Computed values

Calculations on Rb2CsCl3 (P-3m1) with r2SCAN yield a unit cell volume of 229.5 Å³, a number of formula units Z of 1 and a volume per atom of 38.26 Å³.
Calculations on Zn2Pt2IrNiTa2 (C222) with AM05 yield a unit cell volume of 229.8 Å³, a number of formula units Z of 2 and a volume per atom of 14.36 Å³.
With LDA, we obtain for BiSbTeSe2 (R3m) a unit cell volume (hexagonal axes) of 417.2 Å³ and a number of formula units Z of 3.
Calculations on CdSnO2 (P4mm) with vdW-DF-C09 (remark: doubtful: it relaxed to a cell whose proportions differ from the given one's by over 8%) yield a unit cell volume of 66.52 Å³ and a number of formula units Z of 1.
With PBE+U, we obtain for CrTl5O4 (Pmmn) a unit cell volume (Z = 2) of 518.4 Å³.
Calculations on CoPdTe4 (P2/m) with LDA yield a unit cell volume (Z = 1) of 133.6 Å³.
With r2SCAN, we obtain for ScCrO3 (Pnma) a unit cell volume (20 atoms) of 198.6 Å³.
Calculations on Ti7LaN8 (Fm-3m) with r2SCAN yield a unit cell volume of 673.9 Å³, a number of formula units Z of 4 and a volume per atom of 10.53 Å³.
Calculations on V2O5 (Pmmn) with HSE06 yield a unit cell volume (Z = 2) of 193.5 Å³ and a volume per atom of 13.82 Å³.
With HSE06, we obtain for In3Rh2Fe (P4/mmm) (remark: not the ground state) a unit cell volume of 99.19 Å³ and a number of atoms in the cell of 6.
Calculations on NaCuIn2Se4 (Fmm2) with SevenNet-0+D3(BJ) (machine-learned potential) yield a unit cell volume of 866.0 Å³ and a number of formula units Z of 4.
With r2SCAN+rVV10, we obtain for Sn3BaSb2 (P-3m1) a unit cell volume of 182.5 Å³ and a number of formula units Z of 1.
Calculations on KEuS2O8 (P-1) with r2SCAN yield a unit cell volume of 329.5 Å³, a number of atoms in the cell of 24 and a volume per atom of 13.73 Å³.
With PBEsol, we obtain for CuAg (P3m1) a unit cell volume (4 atoms) of 56.82 Å³.
With r2SCAN, we obtain for Al2CuS4 (Fd-3m) a unit cell volume of 970.5 Å³, a number of formula units Z of 8 and a volume per atom of 17.33 Å³.
Calculations on WTa10 (C2/m) with EAM (force field) yield a unit cell volume (22 atoms) of 391.0 Å³.
With PBEsol, we obtain for Sn2Al3RhSc3 (P-62m) a unit cell volume of 171.5 Å³ and a number of atoms in the cell of 9.
With r2SCAN, we obtain for WTa27ZnSi8N40 (P-6m2) a unit cell volume (Z = 1) of 843.9 Å³.
Calculations on ZnCa2Sr3N3Cl3 (Cm) with r2SCAN yield a unit cell volume (Z = 2) of 485.5 Å³ and a volume per atom of 20.23 Å³.
Calculations on GeSi2N4 (Imma) with SevenNet-l3i5 (machine-learned potential) yield a unit cell volume of 252.1 Å³ and a number of formula units Z of 4.
Calculations on Ag2Mg3P2S (P4/mmm) with r2SCAN yield a unit cell volume (Z = 1) of 143.5 Å³.
With PBE, we obtain for AgLaOTe (P3m1) a unit cell volume of 105.6 Å³ and a number of formula units Z of 1.
With rev-vdW-DF2, we obtain for WMoS4 (P-6m2) a unit cell volume of 107.5 Å³ and a number of formula units Z of 1.
Calculations on CrAuO2 (C2/m) with SevenNet-0 (machine-learned potential) (remark: doubtful) yield a unit cell volume (8 atoms) of 101.5 Å³.